Computed values

Q: What does DFT (r2SCAN) give for the (0001) TiNb3S6 surface (space group No. 182) (terminated by a half-occupied layer of Ti, with 3 S beneath)?
A: The E_vac − E_F is 3.21 eV.

Q: What does DFT (r2SCAN) give for the (10-11) hexagonal Ni3In surface (terminated by 2 Ni, with NiIn beneath)?
A: The E_vac − E_F is 4.33 eV.

Task: estimate the WC result for the (1 0 1) Ru2NiAl3 surface (space group No. 123) (8.4 Å film).
Answer: E_vac − E_F 3.85 eV

Task: estimate the DFT (r2SCAN) result for the (101) surface of HoCoSi (space group Pnma).
Answer: E_vac − E_F 2.91 eV

Task: estimate the hybrid DFT (HSE06) result for the (10-11) Mg2LaAs2 surface (space group No. 164) (10.0 Å film).
Answer: E_vac − E_F 4.46 eV

Task: estimate the r2SCAN+rVV10 result for the (100) surface of Cr3Mn2 (space group I4/mmm).
Answer: E_vac − E_F 3.82 eV

Task: estimate the HSE03 result for the (1 1 0) TiIrCoAl surface (space group No. 99) (6.4 Å film).
Answer: E_vac − E_F 4.88 eV

Task: estimate the DFT (r2SCAN) result for the (01-15) surface of Sc4N3 (space group R-3m).
Answer: E_vac − E_F 2.88 eV

Task: estimate the DFT (r2SCAN) result for the (10-11) surface of Pd3Se2 (space group R32).
Answer: E_vac − E_F 4.87 eV

Task: estimate the DFT (r2SCAN) result for the (11-20) Ni4Al3Si5 surface (space group No. 160) (no spin).
Answer: E_vac − E_F 4.83 eV

Task: estimate the r2SCAN+rVV10 result for a 2D form of ZrSnSe4 (space group No. 10) (1 layer) (remark: doubtful).
Answer: E_vac − E_F 6.17 eV

Task: estimate the DFT (r2SCAN) result for the (1 0 0) Sc2Pt3Si2 surface (space group No. 55) (Pt-terminated, with Sc beneath).
Answer: E_vac − E_F 4.04 eV

Q: What does DFT (r2SCAN) give for the (1 0 0) Cu4ZrSe4 surface (space group No. 10)?
A: The E_vac − E_F is 4.96 eV.

Q: What does r2SCAN+rVV10 give for the (10-10) Ce3TiSb5 surface (space group No. 193) (Ce-terminated, with Sb beneath)?
A: The E_vac − E_F is 3.35 eV.

Q: What does SG4 give for a 2D form of Nb2CSe2 (remark: doubtful)?
A: The E_vac − E_F is 4.96 eV.

Q: What does DFT (r2SCAN) give for the (1 1 0) Mn4FePtNi4 surface (space group No. 99) (4.1 Å film)?
A: The E_vac − E_F is 4.39 eV.